{"compound": "Mo3Hg", "space_group": "Pm-3n", "method": "r²SCAN", "magnetic moment per formula unit [μB]": 0.00}
{"compound": "orthorhombic GaPdMg", "space_group": "Pnma, orthorhombic", "method": "r²SCAN", "magnetic moment per formula unit [μB]": 0.00}
{"compound": "orthorhombic PtPdMo", "space_group": "Imm2, orthorhombic", "method": "r²SCAN", "net magnetic moment [μB/formula unit]": 0.00}
{"compound": "rhombohedral AgCu5Ba4", "space_group": "R3m, rhombohedral", "method": "r²SCAN", "magnetic moment [μB per formula unit]": 0.00}
{"compound": "tetragonal Sn3NiEu", "space_group": "I4mm, tetragonal", "method": "r²SCAN", "remark": "another spin order may be lower", "total spin moment per formula unit [μB]": 6.91}
{"compound": "LiAg23RuSb7O32", "space_group": "C2", "method": "r²SCAN", "remark": "the magnetic order is undecided", "net moment per formula unit [μB]": 3.00}
{"compound": "rhombohedral CrMn2GeS6", "space_group": "R3, rhombohedral", "method": "HISS", "magnetic moment [μB/formula unit]": 10.50}
{"compound": "rhombohedral Bi3Te4I", "space_group": "R3m, rhombohedral", "method": "HSE06+D3", "magnetic moment per formula unit [μB]": 0.00}